Computed values

Compound	Symmetry	Functional	Result
CsMg4Bi3	P4/mmm	PET-OMat-S (machine-learned potential)	unit cell volume (8 atoms) 279.4 Å³; volume per atom 34.93 Å³
La-Pt-In compound La$_{5}$Pt$_{6}$In$_{11}$	Cmmm, no. 65	r2SCAN meta-GGA	unit-cell volume 1036 Å³; number of atoms in the cell 44